DFT results

| formula | space group | theory | unit cell volume (Z = 1) [Å³] | volume per atom [Å³] |
|---|---|---|---|---|
| Zr4CP3 | Pm-3m | MS0 | 137.6 | 17.20 |